Simulation summary

monoclinic Y<sub>2</sub>AlInO<sub>6</sub> (yttrium aluminum indium oxide) in P2<sub>1</sub>/c, No. 14 by DFT (r2SCAN) -> conventional cell volume 230.7 Å³, number of atoms in the cell 20
trigonal Ca<sub>2</sub>ZnF<sub>6</sub> (calcium zinc fluoride) in P-31m, No. 162 by r2SCAN+rVV10 -> unit-cell volume (9 atoms) 120.6 Å³
cubic Cs<sub>2</sub>Se (cesium selenide) in Fm-3m, No. 225 by MS0 -> cell volume V (12 atoms) 608.5 Å³
marcasite-type FeSe<sub>2</sub> by DFT (PBEsol) -> cell volume 95.49 Å³, number of atoms in the cell 6
tetragonal P<sub>2</sub>O<sub>2</sub>Te in I4/mmm, No. 139 by hybrid DFT (HSE06) -> conventional cell volume (Z = 2) 137.6 Å³
orthorhombic InMoO<sub>4</sub> (indium molybdenum oxide) in Cmmm, No. 65 by DFT (r2SCAN) -> unit-cell volume (12 atoms) 144.5 Å³
KAg2PS4 in I-42m by DFT (r2SCAN) -> unit-cell volume (Z = 2) 361.5 Å³, volume per atom 22.59 Å³
monoclinic MgCu<sub>2</sub>SiSe<sub>2</sub>Te<sub>2</sub> in C2, No. 5 by DFT (r2SCAN) -> cell volume V (Z = 2) 395.9 Å³
rhombohedral Tm-Mo-Al compound Tm<sub>2</sub>MoAl<sub>3</sub> in R-3m, No. 166 by DFT (r2SCAN) -> unit-cell volume (hexagonal axes) 349.7 Å³, number of formula units Z 3
orthorhombic Mn-Co compound Mn<sub>15</sub>Co in Cmmm, No. 65 by DFT (PBEsol) (remark: doubtful) -> conventional cell volume (32 atoms) 337.1 Å³
YCuO3 in R-3c by SevenNet-l3i5 (machine-learned potential) -> unit cell volume (hexagonal axes, 30 atoms) 328.9 Å³
cubic Cs<sub>3</sub>CoH<sub>6</sub> (cesium cobalt hydride) in Fm-3m, No. 225 by hybrid DFT (HSE06) -> conventional cell volume (40 atoms) 716.5 Å³
CdI2-type SnSe<sub>2</sub> by PBE+D3(BJ) -> unit cell volume (3 atoms) 76.40 Å³
RbGeBr2I in P4/mmm by DFT (PBE) -> volume of the conventional unit cell 185.6 Å³, number of formula units Z 1
Re6CoNi in P-6m2 by DFT (PBEsol) -> volume of the unit cell 108.8 Å³, number of formula units Z 1, volume per atom 13.60 Å³
orthorhombic In<sub>4</sub>B<sub>3</sub>P<sub>7</sub> in Imm2, No. 44 by DFT (PBEsol) -> volume of the unit cell 514.4 Å³, number of formula units Z 2, volume per atom 18.37 Å³